{"compound": "CsAgCeBr6", "space_group": "P-31c", "method": "r2SCAN+rVV10", "average Cs Bader charge [e]": 0.88, "average Ag Bader charge [e]": 0.56, "average Ce Bader charge [e]": 2.06, "average Br Bader charge [e]": -0.58}
{"compound": "Mg4In4Ga", "space_group": "I4/mmm", "method": "r2SCAN meta-GGA", "average Mg Bader charge [e]": 1.39, "average In Bader charge [e]": -1.08, "average Ga Bader charge [e]": -1.24}
{"compound": "C2H7O2N3", "space_group": "P-1", "method": "r2SCAN+rVV10", "average C Bader charge [e]": 0.33, "average H Bader charge [e]": 0.25, "average O Bader charge [e]": -0.63, "average N Bader charge [e]": -0.39}
{"compound": "La3Pd4Sb4", "space_group": "Immm", "method": "r2SCAN meta-GGA", "average La Bader charge [e]": 1.60, "average Pd Bader charge [e]": -0.75, "average Sb Bader charge [e]": -0.45}
{"compound": "MgAu3", "space_group": "Cmcm", "method": "r2SCAN meta-GGA", "average Mg Bader charge [e]": 1.65, "average Au Bader charge [e]": -0.55}
{"compound": "ErMn2", "space_group": "Cmcm", "method": "r2SCAN meta-GGA", "average Er Bader charge [e]": 1.29, "average Mn Bader charge [e]": -0.64}
{"compound": "LaBe3As3", "space_group": "Pnma", "method": "r2SCAN meta-GGA", "average La Bader charge [e]": 1.68, "average Be Bader charge [e]": 1.56, "average As Bader charge [e]": -2.12}
{"compound": "alpha-cesium lead iodide", "method": "r2SCAN+rVV10", "average Cs Bader charge [e]": 0.88, "average Pb Bader charge [e]": 0.99, "average I Bader charge [e]": -0.63}
{"compound": "Na2CuAs", "space_group": "Cmcm", "method": "r2SCAN meta-GGA", "average Na Bader charge [e]": 0.81, "average Cu Bader charge [e]": -0.19, "average As Bader charge [e]": -1.43}
{"compound": "FeB-type manganese monoboride", "method": "r2SCAN meta-GGA", "average Mn Bader charge [e]": 0.69, "average B Bader charge [e]": -0.69}
{"compound": "Ti4Ta2In3N3", "space_group": "C2/c", "method": "r2SCAN meta-GGA", "average Ti Bader charge [e]": 1.40, "average Ta Bader charge [e]": 1.08, "average In Bader charge [e]": -0.69, "average N Bader charge [e]": -1.90}
{"compound": "Ni3Rh3Zn", "space_group": "R-3", "method": "r2SCAN meta-GGA", "average Ni Bader charge [e]": 0.10, "average Rh Bader charge [e]": -0.23, "average Zn Bader charge [e]": 0.41}
{"compound": "NaNpO4", "space_group": "Cmmm", "method": "r2SCAN meta-GGA", "average Na Bader charge [e]": 0.90, "average Np Bader charge [e]": 2.94, "average O Bader charge [e]": -0.96}
{"compound": "La6CP2Se3", "space_group": "C2/m", "method": "r2SCAN+rVV10", "average La Bader charge [e]": 1.64, "average C Bader charge [e]": -2.10, "average P Bader charge [e]": -1.80, "average Se Bader charge [e]": -1.39}
{"compound": "BiGaWO6", "space_group": "P-31c", "method": "r2SCAN meta-GGA", "average Bi Bader charge [e]": 2.12, "average Ga Bader charge [e]": 2.04, "average W Bader charge [e]": 3.14, "average O Bader charge [e]": -1.22}
{"compound": "ordered Ba0.5Sr0.5Mg", "space_group": "P4/mmm", "method": "r2SCAN meta-GGA", "average Ba Bader charge [e]": 0.90, "average Sr Bader charge [e]": 1.13, "average Mg Bader charge [e]": -1.01}
{"compound": "PdBiSb", "space_group": "P2_1/m", "method": "r2SCAN+rVV10", "average Pd Bader charge [e]": -0.58, "average Bi Bader charge [e]": 0.28, "average Sb Bader charge [e]": 0.30}
{"compound": "Sc8C3OSe4", "space_group": "R-3m", "method": "r2SCAN meta-GGA", "average Sc Bader charge [e]": 1.71, "average C Bader charge [e]": -2.25, "average O Bader charge [e]": -1.53, "average Se Bader charge [e]": -1.36}
{"compound": "C5H7N5O6", "space_group": "P-1", "method": "r2SCAN+rVV10", "average C Bader charge [e]": 1.23, "average H Bader charge [e]": 0.54, "average O Bader charge [e]": -0.91, "average N Bader charge [e]": -0.90}
{"compound": "MgHfZr2", "space_group": "P4/mmm", "method": "r2SCAN meta-GGA", "average Hf Bader charge [e]": 0.06, "average Zr Bader charge [e]": -0.53}
{"compound": "Ta3Nb8Pt2", "space_group": "P-1", "method": "r2SCAN meta-GGA", "average Ta Bader charge [e]": 0.27, "average Nb Bader charge [e]": 0.32, "average Pt Bader charge [e]": -1.69}
{"compound": "Ca2Cu9Zn3", "space_group": "C222", "method": "r2SCAN meta-GGA", "average Ca Bader charge [e]": 1.35, "average Cu Bader charge [e]": -0.32, "average Zn Bader charge [e]": 0.06}
{"compound": "SrPt2B2C", "space_group": "I4/mmm", "method": "r2SCAN meta-GGA", "average Sr Bader charge [e]": 1.45, "average Pt Bader charge [e]": -0.55, "average B Bader charge [e]": 1.01, "average C Bader charge [e]": -2.38}
{"compound": "La3RuAg2", "space_group": "P2/m", "method": "r2SCAN meta-GGA", "average La Bader charge [e]": 1.24, "average Ru Bader charge [e]": -1.62, "average Ag Bader charge [e]": -1.05}
{"compound": "C24H28B2CaN16O2", "space_group": "P-1", "method": "r2SCAN+rVV10", "average Ca Bader charge [e]": 1.65, "average B Bader charge [e]": 2.32, "average C Bader charge [e]": 0.60, "average O Bader charge [e]": -1.32, "average N Bader charge [e]": -1.44, "average H Bader charge [e]": 0.18}
{"compound": "SrCa2HgF8", "space_group": "Pmmm", "method": "r2SCAN meta-GGA", "average Sr Bader charge [e]": 1.71, "average Ca Bader charge [e]": 1.70, "average Hg Bader charge [e]": 1.36, "average F Bader charge [e]": -0.81}
{"compound": "KCuTiSe3", "space_group": "P2_1/m", "method": "r2SCAN meta-GGA", "average K Bader charge [e]": 0.82, "average Cu Bader charge [e]": 0.35, "average Ti Bader charge [e]": 1.73, "average Se Bader charge [e]": -0.97}
{"compound": "Cd3BeTe4", "space_group": "I-42m", "method": "r2SCAN+rVV10", "average Cd Bader charge [e]": 0.60, "average Be Bader charge [e]": 1.55, "average Te Bader charge [e]": -0.84}
{"compound": "SrNi", "space_group": "Cmcm", "method": "r2SCAN meta-GGA", "average Sr Bader charge [e]": 1.20, "average Ni Bader charge [e]": -1.20}
{"compound": "Cs5BiO4F2", "space_group": "Amm2", "method": "r2SCAN+rVV10", "average Cs Bader charge [e]": 0.86, "average Bi Bader charge [e]": 2.28, "average O Bader charge [e]": -1.20, "average F Bader charge [e]": -0.88}
{"compound": "CuZn2AsO6", "space_group": "C2/c", "method": "r2SCAN meta-GGA", "average Cu Bader charge [e]": 1.35, "average Zn Bader charge [e]": 1.38, "average As Bader charge [e]": 2.87, "average O Bader charge [e]": -1.16}
{"compound": "Sr6RhAu", "space_group": "C2/m", "method": "r2SCAN+rVV10", "average Sr Bader charge [e]": 0.85, "average Rh Bader charge [e]": -2.91, "average Au Bader charge [e]": -2.19}